{"compound": "defect chalcopyrite CdIn2Se4", "space_group": "I-4", "system": "(102) surface", "method": "r2SCAN+rVV10", "surface energy σ [J/m²]": 0.62}
{"compound": "CrB-type titanium monoboride", "method": "r2SCAN", "remark": "metallic, and in good metals electrons carry most of the heat", "electronic part of the thermal conductivity at room temperature derived from the electrical resistivity via the W–F law [W/m·K]": 49, "Pugh's ratio B/G": 1.06, "P-wave velocity VP [km/s]": 10.3, "shear sound velocity [km/s]": 6.63, "average sound velocity [km/s]": 7.28, "ΘD [K]": 987, "κph,min [W/m·K]": 2.7, "lab value": "TiB (Pnma): Debye temperature 662 K (calorimetric, traces of TiB2, low-temperature specific heat)"}
{"compound": "Cs3O7U2", "space_group": "Cmcm", "method": "r2SCAN+U", "magnetic moment per atom [μB per atom]": 0.08}
{"compound": "Sr2Ni(SeO3)2Cl2", "space_group": "P21/c", "method": "r2SCAN+U", "electron DOS mass mde [m_0]": 24, "effective density of states in the conduction band at room temperature [cm^-3]": 2.9e+21, "energy offset of the next same-spin conduction band [eV]": 0.00, "hole mass [m_0]": 6.2, "mdh* [m_0]": 11, "Nv at room temperature [cm^-3]": 9.2e+20}